First-principles data

We ran HSE06+D3 on AgSi2As3 (Cc) and found that its net magnetization is 0.00 μB/atom.
We ran r2SCAN on MgZn6Ga (Pmm2) and found that its average net Bader charge per Mg atom is 1.56 e, its average net Bader charge per Zn atom is -0.25 e and its average net Bader charge per Ga atom is -0.03 e.
We ran vdW-DF3-opt2 on Ge4RuP4 (P1) (+3% biaxial strain in the (001) plane) and found that its atomic volume is 18.9 Å³ per atom.
We ran r2SCAN+rVV10 on KTl2VSe4 (I-42m) and found that its energy separation between the two highest valence bands is 0.17 eV.